Computed values

compound, symmetry, theory, result
Ca4IBr7, Cm, r²SCAN, unit-cell volume 819.4 Å³; number of formula units Z 2
Zr2Mn3Ga, "P6_3/mmc, #194", GGA-PBEsol, unit-cell volume (12 atoms) 171.7 Å³; volume per atom 14.31 Å³